rock-salt LaAs [Fm-3m]
functional: PET-OMat-S (machine-learned potential)
cell volume: 237.8 Å³
number of formula units Z: 4
volume per atom: 29.72 Å³

Hf2PtNiGe2 [Cm]
functional: DFT (PBEsol)
cell volume (Z = 2): 212.0 Å³

SnMoS$_{2}$Se$_{2}$ [No. 8]
functional: DFT (LDA)
cell volume (12 atoms): 249.3 Å³
volume per atom: 20.78 Å³

MnTi$_{2}$O$_{6}$ [No. 12]
functional: r²SCAN+U
cell volume: 168.3 Å³
number of formula units Z: 2
volume per atom: 9.350 Å³

Pb$_{2}$ScNbO$_{6}$ [No. 38]
functional: DFT (LDA)
cell volume (20 atoms): 266.2 Å³
volume per atom: 13.31 Å³

Ca$_{2}$RhIrZn [No. 44]
functional: DFT (r2SCAN)
cell volume (10 atoms): 203.1 Å³

GeHf$_{3}$O$_{8}$ [No. 71]
functional: PET-OMAD-S+D3(BJ) (machine-learned potential)
cell volume (24 atoms): 275.7 Å³

Y$_{5}$Ni$_{10}$Al$_{2}$ [No. 8]
functional: DFT (r2SCAN)
cell volume (Z = 2): 548.1 Å³

Ag3SiS4 [Pmn21]
functional: DFT (r2SCAN)
cell volume: 344.6 Å³
number of formula units Z: 2
volume per atom: 21.54 Å³

Y3ZnGe3 [C2/m]
functional: DFT (r2SCAN)
cell volume (Z = 4): 601.2 Å³
volume per atom: 21.47 Å³

CdTl$_{4}$Sb$_{4}$Te [No. 160]
functional: hybrid DFT (HSE06)
cell volume (hexagonal axes): 1105 Å³
number of atoms in the cell: 30

ZrTa$_{3}$C$_{4}$ [No. 139]
functional: SevenNet-l3i5 (machine-learned potential)
cell volume: 186.4 Å³
number of atoms in the cell: 16
volume per atom: 11.65 Å³